Computed values

ordered Zn0.2Cd0.8S0.4Se0.6 (space group R3m), biaxially strained by -1% in the (0001) plane; AK13; calculated band gap: 2.04 eV
YScCTe (space group P6_3mc); r2SCAN (remark: doubtful); basal-plane resistivity due to electron-phonon scattering at room temperature: 74.31 μΩ·cm; c-axis ρe-ph at room temperature: 192.3 μΩ·cm; electron-phonon coupling parameter: 0.281; mean free path of electrons at room temperature: 6.669 nm
KNbWO6 (space group Ima2); r2SCAN; atomisation energy per atom including spin-orbit effects: 6.13 eV per atom
GdTa4O12 (space group Pm); r2SCAN; hole band mass in a direction inclined at 7° to [001]: 2.5 m_0; effective mass of holes at 7° to the bc-plane normal: 5.7 m_0; hole effective mass along b: 18 m_0
Co2Ta9Se6 (space group P-62m); r2SCAN; largest sphere-integrated spin magnetisation: 0.87 μB
MgInSn3 (space group Ama2), 119Sn Mössbauer spectrum; r2SCAN; ⟨δ⟩ relative to CaSnO3 or SnO2: 2.35 mm/s
Tm6UO12 (space group R-3), C on O's site, site 18f at 0.03 0.2 0.89, in the growth that favours it most; r2SCAN with HSE06 band edges (remark: further charges may be stable); charge-state +4 formation energy (EF at the VB maximum): -4.13 eV; charge-state +3 formation energy (EF at the VB maximum): -2.33 eV; charge-state +1 formation energy (EF at the VB maximum): 2.67 eV
PbFe12O19 (space group P63/mmc); r2SCAN+rVV10; heat of formation: -1.69 eV per atom
HoAgTe2 (space group P-42_1m); r2SCAN+rVV10 and r2SCAN; elastic stiffness constant C11: 72.3 GPa; elastic stiffness constant C12: 35.1 GPa; elastic stiffness constant C13: 40.1 GPa; elastic stiffness constant C33: 67.1 GPa; elastic stiffness constant C44: 28.8 GPa; elastic stiffness constant C66: 40.2 GPa
Pd12CuGa3 (space group P4/mmm); r2SCAN; resistivity–mean free path product along the worst axis: 17.1 ×10⁻¹⁶ Ω m²
Sc5MgNi4 (space group P4/mmm); r2SCAN; resistivity–mean free path product along the worst axis: 11.8 ×10⁻¹⁶ Ω m²
Y3ONS2 (space group C2/m); Boltzmann equation in r2SCAN; ratio of coherence conductivity κc to total lattice thermal conductivity κL at room temperature (BTE with the r2SCAN functional): 2.50 %; max/min LTC anisotropy at room temperature (DFT-r2SCAN + BTE): 2.12; lattice thermal conductivity along the least conductive direction at room temperature (BTE, r2SCAN): 5.22 W/mK; mean relative phonon linewidth at room temperature (BTE, r2SCAN): 1.08 %; average lattice thermal conductivity at room temperature from the Boltzmann transport equation with r2SCAN: 7.63 W/mK; direction-averaged κL (r2SCAN, 300 K, 20 nm grains): 2.8 W/mK
LaIr4Zn (space group P-6m2); r2SCAN; absolute value of eQV_zz/h at the zinc nucleus: 30.3 MHz; maximum zinc nuclear quadrupole resonance (NQR) frequency: 9.08 MHz
Mg4CuGa (space group C2/c), (001) surface, 7.2 Å film; SevenNet-0 (machine-learned potential); surface energy γ: 0.78 J/m²
Ba2AmTaO6 (space group R-3); r2SCAN; shortest Ta–O bond length: 2.00 angstrom; shortest Am–O bond length: 2.33 angstrom; shortest Ba–O bond length: 2.75 angstrom
GeRe2O6 (space group P-31m); r2SCANh; heat of formation: -1.64 eV per atom
NbRuCoAl (space group F-43m); r2SCAN; N(E) within ~0.4 eV of EF: 0.393 states/eV per atom; DOS spin polarization near EF: 92.01 %; largest single-site spin moment (m_max): 1.194 μB
Tl2PuF6 (space group P42/mnm); r2SCAN shifted to the HSE06 gap; direct absorption edge (α = 1 μm⁻¹): 3.41 eV; calculated absorption onset relative to the band gap: 0.09 eV; direct absorption edge (α = 10 μm⁻¹): 5.76 eV; α_dir(589 nm): 0.00 per μm; limiting efficiency of a 0.5-micrometre-thick solar cell based on the direct absorption spectrum: 0.7 %
Ba2GaAlTe5 (space group Cmc2_1); r2SCAN+rVV10; mean atomic volume: 33.9 Å³/atom
(Se6)(Te3Se3) (space group R3), (3-1-21)-oriented surface; r2SCAN+rVV10; surface energy γ: 0.26 J/m²
HfMn4P2 (space group P4_2/mnm); r2SCAN; heat of formation: -0.64 eV per atom
YSc2Ge (space group P2_1/m); r2SCAN; mean atomic volume: 23.8 Å³/atom
Ba3Pt4As4 (space group Immm); r2SCAN; heat of formation: -0.99 eV per atom
Zr4MnRu3 (space group P4/mmm); r2SCAN; L* (CIELAB colour): 77; a*: 0.00; color parameter b*: 3; C* (CIELAB color): 3
CeCuTeS (space group P21/c); r2SCAN; depth of the other spin channel's band edge below the valence band maximum: 0.22 eV; fully spin-polarised energy range at the bottom of the conduction band: 0.14 eV
LiAgSO4 (space group I-4); HSE06; calculated band gap: 4.68 eV
Rb2AuPuO6 (space group I4/mmm); r2SCAN+U; E_hull: 36 meV atom⁻¹; ρ_calc: 7.20 g cm⁻³
CdS (space group P6_3mc), under 1.5 GPa; r2SCAN; lowest zone-centre optic mode frequency (negative when imaginary): 10.17 cm^-1
Fe5AlB4(121) (space group Pmmm); r2SCAN; surface energy γ: 2.52 J/m²
Ce2Pd4In5 (space group P2_1/m); r2SCAN; shortest Pd–In bond length: 2.74 angstrom; shortest Ce–Pd bond length: 2.92 angstrom
Y3IrO (space group Cmcm); r2SCAN; elastic stiffness constant C44: 23.0 GPa; elastic stiffness constant C55: 66.5 GPa; elastic stiffness constant C66: 41.8 GPa
BaCu2SnS4 (space group P3_121), H interstitial defect (H(i)), Δμ at the growth limit of lowest defect ΔHf; r2SCAN with HSE06 band edges; charge-state +1 formation energy (EF at the VB maximum): 0.79 eV; charge-state 0 formation energy (EF at the VB maximum): 2.15 eV; charge-state -1 formation energy (EF at the VB maximum): 2.75 eV